Computed values

Ni$_3$Pt$_2$Pd$_3$Fe$_8$ in Amm2 / DFT-PBEsol / conventional cell volume: 397.3 Å³ / number of atoms in the cell: 32
MgO in P3m1 / DFT-PBEsol / conventional cell volume (10 atoms): 119.3 Å³
MnMgRb$_2$Br$_6$ in R-3m / r2SCAN+U+rVV10 / conventional cell volume (hexagonal axes): 1822 Å³ / number of formula units Z: 6
Ca2Pd2Li in Immm / DFT-r2SCAN / conventional cell volume (Z = 2): 214.3 Å³
Ba2Zn4Si3GeO14 in Pm / DFT-r2SCAN / conventional cell volume (24 atoms): 343.8 Å³
HfSi$_2$CGe$_2$ in P3m1 / SevenNet-l3i5 (machine-learned potential) / conventional cell volume (Z = 1): 102.4 Å³
TlZnTa$_4$C$_2$ in P-6m2 / DFT-PBEsol / conventional cell volume (Z = 1): 118.6 Å³ / volume per atom: 14.82 Å³
SnSi$_7$C$_4$ in P3m1 / rev-vdW-DF2 / conventional cell volume: 168.5 Å³ / number of formula units Z: 1